Simulation summary

| Formula | Space group | Functional | Mean Bader basin volume (C) [Å³] | Mean Bader basin volume (H) [Å³] | Mean Bader basin volume (O) [Å³] | Mean Bader basin volume (N) [Å³] | Mean Bader basin volume (Cl) [Å³] |
|---|---|---|---|---|---|---|---|
| C10H10Cl2N2O4 | P21/c | r2SCAN+rVV10 | 7.9 | 4.0 | 15.9 | 12.6 | 26.1 |